DFT results

At the r2SCAN+rVV10 level, K2S2 [P-62m] shows an rms displacement of K along c at 298 K of 0.153 Å, a √⟨u_⊥c²⟩ of K at 298 K of 0.143 Å, an rms displacement of S along c at 298 K of 0.133 Å and a √⟨u_⊥c²⟩ of S at 298 K of 0.146 Å. According to r2SCAN+U, CoTeO4 [P21/c] has a root mean square displacement (RMSD) of O along the crystallographic a axis at 298 K of 0.075 Å, an rms displacement of O along the b axis at 298 K of 0.080 Å and an rms displacement of O along c at 298 K of 0.076 Å.